DFT results

orthorhombic CdZn3P8 (C222); PBEsol; unit-cell volume: 453.8 Å³; number of formula units Z: 2
orthorhombic Ga2ZnLu9 (Cmmm); HSE06; unit-cell volume (Z = 2): 629.5 Å³